* NbSbO$_{4}$ (space group Pna2$_{1}$), at 600 K: r²SCAN lattice thermal conductivity (a) 1.7 W/(m K), lattice thermal conductivity (b) 1.2 W/(m K), lattice thermal conductivity (c) 1.5 W/(m K)
* Cu2MgSe2 (space group Pnnm): r²SCAN energy above hull 79 meV/atom, cohesive energy 3.52 eV/atom, density 5.68 g/cm³
* HfFeZn4 (space group F-43m): BLYP (remark: doubtful: it includes the strain energy of another functional's geometry) energy of formation 0.1 eV per atom
* La4MnOSe6 (space group P63mc): r²SCAN rms displacement at 298 K (Se, c) 0.103 Å, rms displacement at 298 K (Se, perpendicular to c) 0.109 Å
* amorphous HfSiO4, Cr on Si's site, mean over sites: HSE06 (remark: this method missed its lab check; a learned potential made the glass) vertical level above valence band (charge -1 to 0) 1.17 eV, vertical level below conduction band (charge -1 to 0) 4.77 eV, vertical level above valence band (charge -2 to -1) 2.68 eV, vertical level below conduction band (charge -2 to -1) 3.26 eV
* Ca$_{3}$Mg$_{3}$In$_{2}$Ga (space group P$\bar{6}$2m): r²SCAN resistivity times mean free path along worst axis 22.4 ×10⁻¹⁶ Ω m²
* Hf$_{2}$GeS$_{4}$Se$_{2}$ (space group Cm): SevenNet-0+D3(BJ) (machine-learned potential) energy of formation -1.2 eV per atom
* K$_{3}$BAs$_{2}$ (space group C2/c): r2SCAN+rVV10 rms displacement at 298 K (K, a) 0.192 Å, rms displacement at 298 K (K, b) 0.167 Å, rms displacement at 298 K (K, c) 0.174 Å, rms displacement at 298 K (B, a) 0.137 Å, rms displacement at 298 K (B, b) 0.137 Å, rms displacement at 298 K (B, c) 0.134 Å
* Sn$_{4}$SeTe$_{3}$ (space group P4/mmm): PET-OMAD-S (machine-learned potential) volume 30 Å³ per atom
* Mn2Cr13S20 (space group P-1): r²SCAN net moment 0.0 μB per atom
* SrRh2Ga3 (space group Cmcm): r²SCAN absorption of a small sphere in water (400 to 700 nm) 25 μm²/μm³, absorption of a small sphere in water (700 to 1350 nm) 5.9 μm²/μm³
* In$_{2}$TeSeH$_{2}$ (space group P$\bar{6}$m2): MS2 density of states within about 0.2 eV of the Fermi level 0.351 states/eV per atom
* C$_{6}$H$_{8}$Cu$_{2}$Mo$_{3}$N$_{6}$O$_{10}$ (space group P$\bar{1}$): r2SCAN+rVV10 shifted to the HSE06 gap computed onset above band gap 0.00 eV, onset of direct absorption at 10 per μm 2.92 eV, direct absorption at 589 nm 0.00 per μm, efficiency of an ideal solar cell 0.5 μm thick by direct absorption 8.5 %
* Sr$_{2}$In$_{3}$Al (space group Cm): r²SCAN permittivity at 633 nm (ε1) 7.0, permittivity at 633 nm (ε2) 31
* NbPdPt (space group Pmmm): r²SCAN states at the Fermi level 0.58 per eV per atom
* GeS (space group P4/nmm): HSE06 + spin-orbit coupling undoped conductivity over relaxation time (a, 600 K) 0.00033 ×10¹⁸ per Ω m s, undoped conductivity over relaxation time (a, 900 K) 0.027 ×10¹⁸ per Ω m s, undoped conductivity over relaxation time (c, 600 K) 6.7e-05 ×10¹⁸ per Ω m s, undoped conductivity over relaxation time (c, 900 K) 0.0084 ×10¹⁸ per Ω m s
* Si (space group C2/m): r²SCAN energy of formation 0.1 eV per atom
* MgPtAgIn (space group F-43m): r²SCAN (remark: metallic, and in good metals electrons carry most of the heat) electronic thermal conductivity by Wiedemann Franz at 300 K 97 W/(m K), bulk over shear modulus 3.58, longitudinal sound speed 3.89 km/s, transverse sound speed 1.75 km/s, mean sound speed 1.98 km/s, Debye temperature 227 K, minimum lattice thermal conductivity 0.61 W/(m K)
* Mg6RhSb2 (space group P-62m): r²SCAN bulk modulus 54 GPa
* NiSbO$_{2}$ (space group C222$_{1}$), no spin: GGA-PBEsol volume 13 Å³ per atom
* hexagonal YGaO$_{3}$ (space group P6$_{3}$cm), at 300 K: r²SCAN frequency below which heat is carried (50%) 66 cm-1, frequency below which heat is carried (90%) 144 cm-1
* AgRhF$_{5}$ (space group C2/c): r²SCAN field gradient Vzz (Ag) 4.63 ×10²¹ V/m², field gradient's asymmetry (Ag) 0.48, field gradient Vzz (Rh) -6.91 ×10²¹ V/m², field gradient's asymmetry (Rh) 0.66
* Hg$_{3}$HfSe$_{2}$Br$_{6}$ (space group P2$_{1}$/c), +3.38% shear strain between [100] and [010]: r²SCAN (remark: doubtful) hole mass (harmonic mean over directions) 1.736 m_e
* AgTeF6 (space group P-31c): r²SCAN absorption of a small sphere in water (400 to 700 nm) 10 μm²/μm³, absorption of a small sphere in water (700 to 1350 nm) 11 μm²/μm³
* Ag$_{2}$ZnSnS$_{4}$ (space group I$\bar{4}$2m), -1% biaxial strain in the (110) plane: r²SCAN volume 23 Å³ per atom
* WTaRh6 (space group P-6m2): optB88-vdW density of states within about 0.2 eV of the Fermi level 0.679 states/eV per atom
* KTeF5 (space group Pbcm): r2SCAN+rVV10 Fröhlich coupling α of the electrons 4.13, binding of the electrons' large polaron 196.1 meV, mass of the electrons' large polaron 2.626 mₑ, Fröhlich coupling α of the holes 7.80, mean energy of the longitudinal polar phonons 45 meV, static permittivity behind the polarons 4.4
* Ta$_{6}$MoCr (space group I4/mmm): r²SCAN permittivity at 633 nm (ε1) -0.53, permittivity at 633 nm (ε2) 18
* Sr$_{2}$BiTaO$_{6}$ (space group Fm$\bar{3}$m): SCAN hole mass (harmonic mean over directions) 0.334 m_e
* C$_{8}$H$_{7}$ClO$_{2}$Ru (space group P$\bar{1}$): optB88-vdW computed band gap 2.6 eV
* Co$_{2}$IrNi$_{3}$Ga$_{2}$ (space group P$\bar{4}$m2): SevenNet-l3i5 (machine-learned potential) lowest optical phonon at the zone centre (negative if imaginary) 90.67 cm⁻¹
* Zn$_{2}$GaPN$_{4}$ (space group I$\bar{4}$), N-site Si ($\mathrm{Si_{N}}$): the study of a defect (r2SCAN, along one configuration coordinate) width of the defect's emission band at half its height, at 300 K 0.45 eV, defect's Huang-Rhys factor 7.3